DFT results

- SrBr$_{2}$ in Pbcn, no. 60: DFT (r2SCAN) M$_{tot}$ per f.u. 0.00 μB
- Ba8Hf7TiO24 in Pm-3m: DFT (r2SCAN) total spin moment 0.00 μB per formula unit